Computed values

LaPt2CdIn (#119) (element: La) was studied in PBEsol, harmonic, where its root-mean-square displacement of La along one axis at 298 K by PBEsol equals 0.103 Å.